## NbAl4 (space group R-3m)
optB88-vdW results
lowest optical phonon at the zone centre (negative if imaginary): 82.73 cm⁻¹

## AsBPSb (space group Pmm2, No. 25)
PET-OMat-S (machine-learned potential) results
lowest optical phonon at the zone centre (negative if imaginary): 79.98 cm⁻¹

## Nb2AlC (space group R3m)
SevenNet-0 (machine-learned potential) results
lowest optical phonon at the zone centre (negative if imaginary): 133.7 cm⁻¹

## GeSi₄ (space group I4̄m2, No. 119)
hybrid DFT (HSE06) results
lowest optical phonon at the zone centre (negative if imaginary): 89.34 cm⁻¹